LiFe3C in Pm-3m, cubic
functional: r2SCAN meta-GGA
remark: doubtful
cell volume V: 57.65 Å³
number of atoms in the cell: 5

Cs3BaSrAu4Bi in R3m
functional: r²SCAN+rVV10
unit cell volume (hexagonal axes): 1040 Å³
number of atoms in the cell: 30

SrPd2Al2 in I4/mmm, tetragonal
functional: r2SCAN meta-GGA
volume of the conventional unit cell: 205.7 Å³
number of atoms in the cell: 10
volume per atom: 20.57 Å³

Ti6In2N in Fm-3m, cubic
functional: HISS
conventional cell volume (Z = 4): 568.0 Å³
volume per atom: 15.78 Å³

Fe2P-type Pt2Ge
functional: RPBE
volume of the unit cell (Z = 3): 145.4 Å³
volume per atom: 16.16 Å³

Cu2HgGeSSe3 in Cm
functional: PET-MAD-S 1.6 (machine-learned potential)
unit cell volume (Z = 2): 358.3 Å³

V2Mn3Al in Cmmm
functional: DFT (PBEsol)
remark: doubtful
conventional cell volume (Z = 2): 140.3 Å³

NbN (niobium mononitride) in I4_1md, tetragonal
functional: PET-OMAD-S+D3(BJ) (machine-learned potential)
unit cell volume: 83.39 Å³
number of formula units Z: 4